Within MACE-MPA-0 (machine-learned potential), NbMoAl₆ (space group P4/mmm, #123) is found to have a unit cell volume of 120.1 Å³ and a number of formula units Z of 1. Within HSE06 hybrid DFT, AlYSn₂ (space group I4/mmm, #139) is found to have a unit-cell volume of 188.1 Å³ and a number of atoms in the cell of 8. Ba₄Au₄AsPBi₂ (space group P6̄m2, #187) was studied in SevenNet-0 (machine-learned potential), where its volume of the conventional unit cell equals 372.0 Å³ and its number of formula units Z equals 1. Within SevenNet-0 (machine-learned potential), In₂BPAs₂ (space group Imm2, #44) (remark: doubtful: it relaxed to a cell whose proportions differ from the given one's by over 8%) is found to have a conventional cell volume of 266.6 Å³ and a number of formula units Z of 2. Within GGA-PBEsol, IrCoPbO₆ (space group P3̄1m, #162) (remark: doubtful) is found to have a cell volume V of 213.2 Å³, a number of formula units Z of 2 and a volume per atom of 11.85 Å³. Within GGA-PBE, RbAgAu6S4 (space group Cm) is found to have a unit cell volume of 664.3 Å³ and a number of atoms in the cell of 24. Within PET-MAD-S 1.6 (machine-learned potential), Hf2Al2C (space group R-3m) is found to have a unit cell volume (hexagonal axes, Z = 3) of 262.6 Å³ and a volume per atom of 17.50 Å³. Within GGA-PBEsol, MgCdZn₂S₄ (space group Amm2, #38) is found to have a cell volume V of 359.1 Å³, a number of formula units Z of 2 and a volume per atom of 22.45 Å³.